DFT results

Q: What does r²SCAN give for tetragonal MoRe$_8$ (I4/mmm, No. 139)?
A: The conventional cell volume is 268.4 Å³ and the number of formula units Z is 2.

Task: estimate the r2SCAN+rVV10 result for trigonal RbTmZnBr$_6$ (P312, No. 149).
Answer: volume of the unit cell 310.3 Å³ and number of atoms in the cell 9

Task: estimate the r²SCAN result for trigonal GaAl$_5$P$_6$ (P3m1, No. 156).
Answer: unit-cell volume (12 atoms) 246.1 Å³ and volume per atom 20.51 Å³

Q: What does r²SCAN give for hexagonal DyCuIn (P$\bar{6}$2m, No. 189)?
A: The unit cell volume (9 atoms) is 186.3 Å³ and the volume per atom is 20.70 Å³.

Task: estimate the r²SCAN result for cubic Mn$_7$Pb (Fm$\bar{3}$m, No. 225).
Answer: conventional cell volume (Z = 4) 551.1 Å³

Q: What does r2SCAN+U give for triclinic LiV$_4$O$_{10}$ (P1, No. 1)?
A: The cell volume is 209.8 Å³, the number of formula units Z is 1 and the volume per atom is 13.99 Å³.

Task: estimate the r²SCAN result for tetragonal NaTa$_2$Mo$_2$C$_4$F (P4/nmm, No. 129).
Answer: unit cell volume 221.8 Å³ and number of formula units Z 2

Q: What does r2SCAN+rVV10 give for monoclinic Ti$_9$W$_2$O$_{24}$ (C2, No. 5)?
A: The volume of the conventional unit cell (Z = 2) is 805.7 Å³ and the volume per atom is 11.51 Å³.

Q: What does GFN1-xTB (tight binding) give for B3 aluminum phosphide?
A: The conventional cell volume (Z = 4) is 172.0 Å³ and the volume per atom is 21.51 Å³.

Task: estimate the MACE-MPA-0 (machine-learned potential) result for La3GeN3O2 (Fmm2).
Answer: unit cell volume (Z = 8) 1072 Å³ and volume per atom 14.89 Å³

Task: estimate the rMS-RPBEl result for WTiSi2 (Imm2).
Answer: conventional cell volume (8 atoms) 117.2 Å³ and volume per atom 14.65 Å³

Q: What does HSE06 give for Ca2CdSO6 (R-3)?
A: The cell volume V (hexagonal axes, Z = 3) is 332.9 Å³ and the volume per atom is 11.10 Å³.

Q: What does r2SCAN+U give for AgCu2F4 (C2/c)?
A: The unit-cell volume (28 atoms) is 347.5 Å³ and the volume per atom is 12.41 Å³.

Q: What does PET-MAD-S 1.6 (machine-learned potential) give for trigonal Ga$_3$AlP$_2$Bi$_2$ (P3m1, No. 156)?
A: The volume of the unit cell (8 atoms) is 206.8 Å³.

Q: What does r²SCAN give for trigonal Ti$_3$H (P$\bar{3}$m1, No. 164)?
A: The unit cell volume (8 atoms) is 108.7 Å³ and the volume per atom is 13.59 Å³.

Q: What does GGA-PBEsol give for monoclinic Fe$_4$Ga$_4$SiGe (C2/m, No. 12) (remark: not the ground state)?
A: The unit-cell volume is 267.6 Å³ and the number of formula units Z is 2.

Task: estimate the HSE06 result for cubic LiCu$_3$TiS$_4$ (P$\bar{4}$3m, No. 215).
Answer: unit cell volume 168.3 Å³ and number of formula units Z 1

Task: estimate the GGA-PBEsol result for rhombohedral GeSb$_2$Te$_4$ (GST124) (R$\bar{3}$m, No. 166).
Answer: volume of the conventional unit cell (hexagonal axes, Z = 3) 605.5 Å³ and volume per atom 28.83 Å³

Task: estimate the PET-MAD-S 1.6 (machine-learned potential) result for cubic SnH$_2$ (Fm$\bar{3}$m, No. 225).
Answer: cell volume V (12 atoms) 152.3 Å³

Q: What does MS2 give for tetragonal MoHfCN (P4/mmm, No. 123)?
A: The unit cell volume (4 atoms) is 44.10 Å³.

Q: What does PET-OMat-S (machine-learned potential) give for cubic PdAlPb (F$\bar{4}$3m, No. 216)?
A: The cell volume is 260.8 Å³, the number of formula units Z is 4 and the volume per atom is 21.74 Å³.

Task: estimate the HSE06 result for In2Ga2Al2Sb5As (P1).
Answer: unit-cell volume (12 atoms) 357.4 Å³

Q: What does GGA-PBE give for orthorhombic WNb (Imma, No. 74)?
A: The volume of the unit cell (Z = 4) is 135.9 Å³ and the volume per atom is 16.99 Å³.

Task: estimate the GGA-PBEsol result for sphalerite-type cadmium telluride.
Answer: cell volume V 274.9 Å³ and number of atoms in the cell 8